{"compound": "Zr-Pd-Ga-Bi compound Zr2Pd2GaBi", "space_group": "I-42d", "system": "at 300 K", "method": "r²SCAN", "cubic forces at classical thermal displacements percent of harmonic": 15, "four phonon percent of heat carrying phonons scattering": 3, "tunnelling percent of conductivity": 2}
{"compound": "Ho(SeO3)Cl", "space_group": "Pnma", "system": "at 300 K", "method": "r²SCAN", "cubic forces at classical thermal displacements percent of harmonic": 16, "four phonon percent of heat carrying phonons scattering": 22, "tunnelling percent of conductivity": 11}
{"compound": "Ba2CuPO", "space_group": "P21/m", "system": "at 300 K", "method": "r²SCAN", "cubic forces at classical thermal displacements percent of harmonic": 22, "four phonon percent of heat carrying phonons scattering": 7, "tunnelling percent of conductivity": 6}
{"compound": "lithium niobium oxide (Li8NbO6)", "space_group": "P-1", "system": "at 300 K", "method": "r²SCAN", "cubic forces at classical thermal displacements percent of harmonic": 19, "four phonon percent of heat carrying phonons scattering": 12, "tunnelling percent of conductivity": 22}
{"compound": "Co(SO4)2", "space_group": "C2/m", "system": "at 300 K", "method": "r²SCAN+U+rVV10", "cubic forces at classical thermal displacements percent of harmonic": 14}
{"compound": "NaScP2S6", "space_group": "Fdd2", "system": "at 300 K", "method": "r²SCAN", "cubic forces at classical thermal displacements percent of harmonic": 16, "four phonon percent of heat carrying phonons scattering": 12, "tunnelling percent of conductivity": 20}
{"compound": "barium tantalum oxide (BaTa2O6)", "space_group": "Pbam", "system": "at 300 K", "method": "r²SCAN", "cubic forces at classical thermal displacements percent of harmonic": 14, "four phonon percent of heat carrying phonons scattering": 7, "tunnelling percent of conductivity": 11}
{"compound": "strontium iron oxide (Sr4Fe4O11)", "space_group": "Cmmm", "system": "at 300 K", "method": "r²SCAN+U", "cubic forces at classical thermal displacements percent of harmonic": 17, "four phonon percent of heat carrying phonons scattering": 14, "tunnelling percent of conductivity": 18}
{"compound": "palladium tin sulfide (PdSnS)", "space_group": "Pca21", "system": "at 600 K", "method": "r²SCAN", "cubic forces at classical thermal displacements percent of harmonic": 24, "four phonon percent of heat carrying phonons scattering": 8, "tunnelling percent of conductivity": 2}
{"compound": "SrHfTeO6", "space_group": "P-31c", "system": "at 600 K", "method": "r²SCAN", "cubic forces at classical thermal displacements percent of harmonic": 19, "four phonon percent of heat carrying phonons scattering": 9, "tunnelling percent of conductivity": 11}
{"compound": "Li4P2O7", "space_group": "P-1", "system": "at 600 K", "method": "r²SCAN", "cubic forces at classical thermal displacements percent of harmonic": 20, "four phonon percent of heat carrying phonons scattering": 25, "tunnelling percent of conductivity": 29}
{"compound": "GaCr3TiSe8", "space_group": "R3m", "system": "at 300 K", "method": "r²SCAN", "cubic forces at classical thermal displacements percent of harmonic": 17, "four phonon percent of heat carrying phonons scattering": 3, "tunnelling percent of conductivity": 1}
{"compound": "strontium gold fluoride (SrAuF4)", "space_group": "I4/mcm", "system": "at 300 K", "method": "r²SCAN", "cubic forces at classical thermal displacements percent of harmonic": 24, "four phonon percent of heat carrying phonons scattering": 10, "tunnelling percent of conductivity": 7}
{"compound": "Co2Si-type Pd2Sn", "system": "at 300 K", "method": "r²SCAN", "cubic forces at classical thermal displacements percent of harmonic": 24, "four phonon percent of heat carrying phonons scattering": 16, "tunnelling percent of conductivity": 25}
{"compound": "Ti2O(PO4)2", "space_group": "P-1", "system": "at 600 K", "method": "r²SCAN", "cubic forces at classical thermal displacements percent of harmonic": 19}
{"compound": "barium yttrium sulfide (Ba2YS3)", "space_group": "C2/m", "system": "at 600 K", "method": "r²SCAN+rVV10", "cubic forces at classical thermal displacements percent of harmonic": 25, "four phonon percent of heat carrying phonons scattering": 12, "tunnelling percent of conductivity": 5}